Pt2Sn [I4/mmm] was studied in SevenNet-l3i5 (machine-learned potential), where its unit-cell volume equals 119.0 Å³, its number of atoms in the cell equals 6 and its volume per atom equals 19.83 Å³. Na₂O₂ [P-62m] was studied in RPBE, where its volume of the unit cell (12 atoms) equals 163.8 Å³. Fe₄Ir₁₅Pd [P4/mmm] was studied in r²SCAN, where its unit cell volume (20 atoms) equals 277.8 Å³ and its volume per atom equals 13.89 Å³. Ba2AgBi [Fm-3m] was studied in r²SCAN, where its cell volume equals 597.0 Å³ and its number of formula units Z equals 4. Ga₂Sn₂S₅ [Pna2₁] was studied in vdW-DF2, where its unit-cell volume equals 973.4 Å³ and its number of formula units Z equals 4. Within r2SCAN+rVV10, Cs₂Ag₂HfTe₄ [C222] is found to have a unit cell volume (18 atoms) of 649.4 Å³. Ta4Ni3 [P6/mmm] was studied in r2SCAN+rVV10, where its volume of the unit cell equals 101.0 Å³ and its number of formula units Z equals 1. Within HSE06, LaAu₄In [F-43m] is found to have a unit cell volume of 509.3 Å³ and a number of formula units Z of 4. Within r²SCAN, LuNiSi [P63/mmc] is found to have a unit cell volume of 98.76 Å³ and a number of atoms in the cell of 6. CaLa₂ZrO₆ [R3] was studied in SevenNet-l3i5 (machine-learned potential), where its unit-cell volume (hexagonal axes) equals 463.4 Å³, its number of atoms in the cell equals 30 and its volume per atom equals 15.45 Å³. Within r²SCAN, Cs₃TlV₂O₈ [P-3m1] is found to have a volume of the conventional unit cell of 263.8 Å³ and a number of formula units Z of 1. damiaoite (PtIn₂) was studied in optB86b-vdW, where its volume of the conventional unit cell (Z = 4) equals 265.6 Å³ and its volume per atom equals 22.13 Å³. Zn₅Fe₂O₈ [R3m] was studied in r2SCAN+U, where its volume of the conventional unit cell (hexagonal axes) equals 515.7 Å³ and its number of formula units Z equals 3. GaSbO₄ [Cmmm] was studied in r²SCAN, where its cell volume (Z = 2) equals 129.2 Å³. TiPtPd2 [P4/mmm] was studied in HSEsol+SOC, where its unit cell volume (4 atoms) equals 57.42 Å³. Within r2SCAN+rVV10, C₁₁H₁₇NO₅ [P2₁] is found to have a cell volume V (68 atoms) of 590.2 Å³ and a volume per atom of 8.680 Å³. Sr₈NiRh₂ [P-1] was studied in r²SCAN, where its volume of the conventional unit cell (Z = 1) equals 433.8 Å³. RbTl₂InBr₄ [P2/m] was studied in PET-MAD-S 1.6 (machine-learned potential), where its unit cell volume (8 atoms) equals 303.7 Å³. Within r²SCAN, Cs₄PrDy₂BiSeS₇ [R3m] is found to have a unit cell volume (hexagonal axes) of 1468 Å³ and a number of atoms in the cell of 48. Al4PAs3 [Amm2] was studied in PET-OMAD-S (machine-learned potential), where its unit cell volume equals 356.0 Å³, its number of atoms in the cell equals 16 and its volume per atom equals 22.25 Å³. Pd₃PtNiSi₅ [P4mm] was studied in PBE, where its unit cell volume equals 138.5 Å³, its number of atoms in the cell equals 10 and its volume per atom equals 13.85 Å³. Within r²SCAN, La₄N₃F₃ [Pmma] is found to have a volume of the unit cell of 332.2 Å³ and a number of formula units Z of 2. Within r²SCAN, Pt₂GaB₂ [P-3m1] is found to have a volume of the conventional unit cell of 63.40 Å³, a number of atoms in the cell of 5 and a volume per atom of 12.68 Å³. Within r²SCAN, L10 FeNi is found to have a unit cell volume (Z = 1) of 22.24 Å³. Ca5P8 [C2/m] was studied in PET-OMAD-S+D3(BJ) (machine-learned potential), where its cell volume V equals 540.3 Å³, its number of atoms in the cell equals 26 and its volume per atom equals 20.78 Å³. Within SevenNet-l3i5 (machine-learned potential), Ga3B3As4P2 [P3m1] is found to have a unit cell volume (Z = 1) of 207.4 Å³. Within PBE, SmFe₄Co₅Ge₄ [I4/mcm] is found to have a cell volume V (Z = 4) of 738.6 Å³. Within PBEsol, HfNbW₂O₈ [Pmmm] is found to have a conventional cell volume of 139.0 Å³ and a number of formula units Z of 1. Fe₃Co₂Ni [P-3m1] was studied in LDA, where its volume of the unit cell equals 63.36 Å³ and its number of atoms in the cell equals 6. Within CHGNet 0.3.0 (machine-learned potential), CaNi4O8 [R-3m] is found to have a unit cell volume (hexagonal axes) of 477.7 Å³ and a number of formula units Z of 3. Within PBEsol, Ti₂ZrCN₂ [I4/mmm] is found to have a unit cell volume of 126.5 Å³, a number of formula units Z of 2 and a volume per atom of 10.54 Å³. Rb4Cu3HgF12 [Im-3m] was studied in r²SCAN, where its volume of the conventional unit cell equals 588.4 Å³, its number of atoms in the cell equals 40 and its volume per atom equals 14.71 Å³.